Crystal & Space group & Case & Method & Remark & Result & experimental value \\
\hline
amorphous Hf71Zr11Lu10Al8 oxide & - & - & r²SCAN+rVV10 & a learned potential made the glass; this method failed its lab check; its conductivities tend to be low & κ_AF at 600 K 0.963 W/m-K & - \\
MgHg₄SSe₄ & R3m & - & LDA & - & E_f -0.4 eV atom⁻¹ & - \\
Sr₂BiS₄ & Pbam & - & r²SCAN+rVV10 & - & absolute value of the nuclear quadrupole coupling constant of bismuth 244 MHz; maximum bismuth nuclear quadrupole resonance (NQR) frequency 40.7 MHz & - \\
SrMg3SnN4 & Cm & +2.25% biaxial strain in the (001) plane & HSE06 & - & lowest zone-center optical phonon frequency (negative if imaginary) 60.43 cm^-1 & - \\
calcium thiogallate (CaGa₂S₄) & Fddd & vacancy on the gallium sublattice, Wyckoff position 32h (0.09, 0.3, 0.25), at the chemical potential limit most favourable to the defect & r²SCAN with HSE06 band edges & further charges may be stable & defect formation energy of the -3 charge state for E_F at the valence band edge 8.10 eV & - \\
ZrTaN₃ & Pnma & - & r2SCAN & - & E_f -1.4 eV atom⁻¹ & - \\
CaNi(AsO₄)(OH) & P2₁2₁2₁ & at T = 300 K & r²SCAN+U & - & percentage ratio of third-order to harmonic forces under classical thermal sampling 17; 100 × τ_4ph⁻¹/τ_total⁻¹ for heat-carrying modes 6; wave-like tunneling share of κ_L in percent 13 & - \\
MgPt6Zn & P4/mmm & - & r2SCAN & - & R at λ = 450 nm 65 %; R at λ = 550 nm 67 %; R at λ = 633 nm 62 %; R at λ = 650 nm 63 % & - \\
Rh2O3(II)-type gallium(III) oxide & - & oxygen interstitial, under the most favorable growth conditions for the defect & r²SCAN with HSE06 band edges & - & defect formation energy of the +2 charge state for E_F at the valence band edge 1.92 eV; defect formation energy of the +1 charge state for E_F at the valence band edge 2.99 eV; defect formation energy of the 0 charge state for E_F at the valence band edge 4.24 eV; defect formation energy of the -1 charge state for E_F at the valence band edge 8.02 eV; defect formation energy of the -2 charge state for E_F at the valence band edge 11.10 eV & - \\
C₁₀H₁₀Cl₄I₂N₂O₂U & C2/m & - & r²SCAN+rVV10 & - & energy above hull (E_hull) 202 meV/atom; cohesive energy 4.73 eV atom⁻¹; ρ 2.96 g/cm3; heat of formation with spin-orbit effects included -0.539 eV atom⁻¹ & - \\
Y₅InGa₂ & I4/mcm & - & r2SCAN & - & resistivity × MFP, worst axis 79.6 ×10⁻¹⁶ Ω m²; transport spin polarization -11 % & - \\
P6/mmm SrAg5(0001) on Pnma SrZnO2(001) & - & - & r²SCAN+rVV10 & - & minimum distance across the interface d_min 2.34 Å; interface dipole 0.534 eV & - \\
ZnIn2TeSe3 & P1 & - & HSE06 + spin-orbit coupling & - & ratio of electrical conductivity to relaxation time at 900 K without doping 0.00025 ×10¹⁸ per Ω m s & - \\
monoclinic Lu₂WO₆(001)/t-ZrO₂(100) interface & - & - & r²SCAN+rVV10 with HSE06 band edges & - & valence band step from ZrO₂ to Lu₂WO₆ -0.05 eV; conduction band step from ZrO₂ to Lu₂WO₆ -1.00 eV & - \\
BaEuZr₂O₆ & P4/mmm & - & HSE06 & - & calculated min. direct gap 2.40 eV & - \\
RuNiZn₂ & P4/mmm & at the lattice parameters of FeNiZn₂ & HSE06 & without LO-TO splitting & top zone-centre optical mode 244 cm^-1 & - \\
Na₄BrCl₃ & Pm3̄m & - & r2SCAN & - & energy above hull (E_hull) 10 meV/atom; cohesive energy 3.21 eV atom⁻¹; ρ 2.49 g/cm3 & - \\
1:2 ordered perovskite barium magnesium niobate & - & titanium replacing niobium & r²SCAN with HSE06 band edges & - & PL band width W(300 K) for electron capture by the 0 state 0.69 eV & - \\
SrMnOSe & P2₁/m & - & r2SCAN & - & energy above hull (E_hull) 70 meV/atom; cohesive energy 4.67 eV atom⁻¹; ρ 4.42 g/cm3 & - \\
chalcopyrite-type CuPN₂ & - & - & a photodiode's simulation (drift-diffusion, with HSE06's gap and carriers and r²SCAN+rVV10's spectrum) & for evenly absorbed light, since the calculation absorbs none & photodiode f_3dB 21.40 GHz; photodiode saturation current density 9354.6 A/cm² & - \\
MgCd₃S₄ & P4̄3m & cadmium on the sulfur site & r²SCAN+rVV10 with HSE06 band edges & further charges may be stable & E_ZPL (hole capture, initial charge 0) 1.86 eV; E_rel (h⁺ capture at q = 0) 0.55 eV; mean phonon energy of the q → q + 1 hole-capture transition with q = 0 21 meV; classical NMP hole-capture barrier (initial charge state 0) 0.77 eV; luminescence band maximum for radiative capture of a hole by the defect with charge 0 1.31 eV; full width at half maximum of the emission band at 300 K for hole capture at charge 0 0.41 eV & - \\
Be(H2PO2)2 & P41212 & electrons & HSE06 + spin-orbit coupling & - & thermopower at 600 K for a doping level of 1e+18 cm⁻³ -741 μV K⁻¹; thermopower at 600 K for a doping level of 1e+19 cm⁻³ -543 μV K⁻¹; thermopower at 600 K for a doping level of 1e+20 cm⁻³ -346 μV K⁻¹; thermopower at 600 K for a doping level of 1e+21 cm⁻³ -164 μV K⁻¹ & - \\
antiperovskite Sr₃BiN & - & hydrogen interstitial defect, under the most favorable growth conditions for the defect & r²SCAN+rVV10 with HSE06 band edges & - & defect formation energy of the +1 charge state for E_F at the valence band edge -0.35 eV; defect formation energy of the 0 charge state for E_F at the valence band edge 0.57 eV; defect formation energy of the -1 charge state for E_F at the valence band edge 1.77 eV & - \\
LaFeN₂ & P3₁21 & - & r2SCAN & - & VB1–VB2 splitting in the spin channel of the VBM 0.00 eV & - \\
HgZn2Se3 & Cc & (010) surface, ending in HgZnSe over Se & r²SCAN+rVV10 & - & displacement of surface mercury atoms away from the middle of the slab -0.48 Å; displacement of surface zinc atoms away from the middle of the slab -0.56 Å; displacement of surface selenium atoms away from the middle of the slab 0.14 Å & - \\
rhombohedral BaTiO3 & R3m & - & HSE06 & doubtful: it includes the strain energy of another functional's geometry & total energy with respect to the Amm2 structure -0.56 meV/atom & - \\
tetragonal VNi₃(112) grown on tetragonal terbium phosphate (110) & - & - & r²SCAN+rVV10 & this method failed a lab check: work of separation & work of separation per unit area 1.10 J/m² & - \\
CsRb₂PaS₄ & C2/m & - & r²SCAN+rVV10 & - & electron effective mass 7.40 mₑ & - \\
tetragonal Rb₂HgO₂(001) grown on cubic germanium(100) & - & - & r²SCAN+rVV10 & - & work of separation per unit area 0.940 J/m²; minimum distance across the interface d_min 1.71 Å; interface dipole -1.76 eV & - \\
Ba6AsP2Cl3 & C2/m & - & r²SCAN+rVV10 & - & valence-band hole effective mass at an angle of 6° to a 3.5 mₑ; hole effective mass along b 4.0 mₑ; hole effective mass at 6 degrees from the direction perpendicular to the ab plane 14 mₑ & - \\
perovskite CrPuO₃ & - & - & r²SCAN+U & - & rigidity modulus 96.8 GPa; modulus of elasticity in tension 249 GPa; Poisson's ratio 0.29; ρ 9.97 g/cm3; hydrostatic bulk modulus 195 GPa; A_U 0.15 & density = 9.727 g/cm³ (perovskite, from unit-cell volume) \\
Nd₃BiO₆ & Ia3̄ & - & HSE06 & - & highest Γ-point phonon frequency without LO–TO splitting (HSE06) 537 cm^-1 & - \\